DFT results

compound, symmetry, functional, result
C4H6Se2, P21/c, HSE06+D3, volume 13 Å^3/atom
AgBiIn4S8, R3m, HSE06 + SOC, Seebeck coefficient S of the undoped material at 600 K -376 uV/K; Seebeck coefficient S of the undoped material at 900 K -263 uV/K
F7SnTa, P21/m, HSE06, optical permittivity ε_opt 2.78; refractive index n 1.67; optical anisotropy Δn 0.018; R (below Eg) 0.063; αel 11.0 Å³ per formula unit
As2Ca2Mn, Ibam, r2SCAN shifted to the HSE06 gap, computed E_onset − Eg 0.31 eV; direct optical absorption onset E_onset at 10 μm⁻¹ 2.38 eV; α_dir(589 nm) 0.23 per μm; ideal solar cell efficiency for a 0.5 μm thick absorber with direct absorption only 16.4 %